Simulation summary

| Crystal | Symmetry | System | Functional | Remark | Result |
|---|---|---|---|---|---|
| orthorhombic C₃H₆O₂ | No. 62 | - | r2SCAN+rVV10 | - | hull distance 177 meV per atom; cohesion energy 4.36 eV per atom; mass density 1.38 g/cm3 |
| cubic OsMn | No. 221 | double counting: fixed, bands: r2scan, kelvin: 600 | r2SCAN+DMFT at 600 K with a fixed double counting | - | DMFT magnetic-ion character of the band-edge states (lesser of the two edge values, 0 if there is no gap or a broad band defines it) 0.00 %; average long-lived magnetic moment of the Mn atoms from DMFT 2.51 μ_B |
| alpha-Ga₂O₃ | No. 167 | n-type conduction | r2SCAN+SOC | - | maximum PF/τ at 300 K 2.1 ×10¹⁰ W/(m K² s); maximum PF/τ at 600 K 5.8 ×10¹⁰ W/(m K² s); maximum PF/τ at 900 K 10 ×10¹⁰ W/(m K² s) |
| Y3InO6 | R-3 | O vacancy, site 18f at 0.03 0.21 0.4, in the growth that favours it most | r2SCAN with HSE06 band edges | further charges may be stable | E_form at the VBM (q = +2) -3.31 eV; E_form at the VBM (q = +1) -0.53 eV; E_form at the VBM (q = 0) 2.53 eV |
| trigonal Bi₂Pd₆Sr₃Sb | No. 164 | - | r2SCAN | - | NN Pd–Sb separation 2.65 Å; NN Pd–Bi separation 2.75 Å; NN Sr–Pd separation 3.11 Å |
| orthorhombic Pt₅LaSi₂ | No. 71 | - | r2SCAN | - | unscreened free-electron (Drude) plasma energy 3.58 eV; minimum unscreened plasma energy over polarizations 3.27 eV; first (lowest) plasmon energy 15.74 eV; solar absorptivity of the opaque material 44 %; luminous transmittance of a 10 nm thick film 26 %; spectral width of the indefinite-permittivity range 0.00 eV |
| InAsSe3 | Cmc21 | Ce on In's site | r2SCAN+rVV10 with HSE06 band edges | further charges may be stable | no. of unpaired electrons for defect charge +1 0.00; no. of unpaired electrons for defect charge 0 1 |
| cubic AlAgSc₂ | No. 225 | - | r2SCAN | - | atomic volume 20.0 Å3/atom |